Calculated properties

Crystal	Symmetry	System	Theory	Remark	Result
C14H10ClN3S	P-1	-	r²SCAN+rVV10	-	stiffness coefficient c11 12.2 GPa; stiffness coefficient c12 9.0 GPa; stiffness coefficient c13 6.5 GPa; stiffness coefficient c22 21.7 GPa; stiffness coefficient c23 4.9 GPa; stiffness coefficient c33 12.3 GPa
SrAuO2	C2/m	-	DFT (r2SCAN)	-	Pugh's ratio B/G 2.66; longitudinal sound velocity 4.09 km/s; transverse sound velocity 2.05 km/s; average sound velocity 2.30 km/s; Debye temperature 272 K; lower limit of lattice thermal conductivity 0.72 W/(m·K)
Cs2 F12 Tl1 V3	P-1	-	r²SCAN+U	-	valence band effective density of states Nv at 300 K 5.3e+20 cm^-3; splitting between the top valence band and the next same-spin band 0.00 eV; E_VBM − E_VBM(opposite spin) 1.72 eV
O1 Sc1 Ti1 Zr2	P4/mmm	-	DFT (r2SCAN)	-	interband ε2 at 3 eV 13; interband ε2 at 5 eV 6.6
In1 Se3 Y1(0 1 0)	P21/m	8.3-Å-thick slab	GW (G₀W₀@PBE)	-	theoretical minimum direct energy gap 3.268 eV
Au1 S2 Ta14	R-3	-	DFT (r2SCAN)	-	Ta-5d N(EF) per eV per Ta atom 0.71; Au-5d N(EF) per eV per Au atom 0.25; S-3p N(EF) per eV per S atom 0.068
At1 B12 Fr3 H12	R-3m	-	r²SCAN shifted to the HSE06 gap with spin–orbit coupling	-	index of refraction at 589 nm for light polarized perpendicular to the c-axis 1.84; RI at 589 nm (along c) 1.83
As1 Ga3 Se2 Te1	Cm	n-type conduction	HSE06 with spin–orbit coupling	-	Seebeck coefficient α for a doping density of 1e+18/cm³ at 300 K -236 μV K⁻¹; Seebeck coefficient α for a doping density of 1e+19/cm³ at 300 K -83 μV K⁻¹; Seebeck coefficient α for a doping density of 1e+20/cm³ at 300 K -41 μV K⁻¹
Cr1 Cu1 Mg1 Te3	C2/m	-	r²SCAN+rVV10	-	formation energy -0.45 eV atom⁻¹
1L-ZrS2 on a NbS2 electrode	-	-	r²SCAN+rVV10 with HSE06 band edges	this method failed a lab check: a barrier's change between two contacts, against spectra	Schottky barrier height for electrons 1.13 eV; Schottky barrier height for holes 0.855 eV
Ca1 La4 Te5	I4/mmm	-	DFT (r2SCAN)	-	superconducting gap Δ 0.043 meV; London penetration depth λL 61 nm; ξ 1900 nm; renormalized Sommerfeld coefficient γ0(1 + λep) 21 mJ/(K² mol of formula units); N(EF) for both spins 0.61 per eV per atom; ωp 3.9 eV
Cd2 Na14 O9	P-3	Na monovacancy (V_{Na}), 2c (0, 0, 0.25)	r²SCAN with HSE06 band edges	further charges may be stable	number of unpaired electrons in the 0 charge state 1; number of unpaired electrons in the -1 charge state 0.00